Computed values

Q: What does r²SCAN+rVV10 give for Li2TlInCl6 in R-3?
A: The computed SOC-corrected minimum direct gap is 3.91 eV.